Q: What does HSE06 give for Fe2TiO4 (space group C2/c)?
A: The largest absolute integrated magnetization in any Fe atomic sphere is 3.41 μ_B.
When Fe2TiO4 (phase not stated) is measured, the ordered moment is 4.2 μB (for Fe, 4.2 K).

Q: What does r2SCAN give for BaLa2Si2O8 (space group R-3)?
A: The volumetric mass density is 5.68 g cm⁻³ and the E_coh per atom is 6.65 eV atom⁻¹.

Task: estimate the r²SCAN+rVV10 result for YSbSe₄ (space group #62).
Answer: average volume per atom 24.9 Å3/atom

Task: estimate the r²SCAN+rVV10 result for Ba₅Ti₄Ge(BO₃)₁₀ (space group #167).
Answer: volumetric mass density 4.33 g cm⁻³, E_compound − E_competing phases 15 meV atom⁻¹ and E_coh per atom 6.67 eV atom⁻¹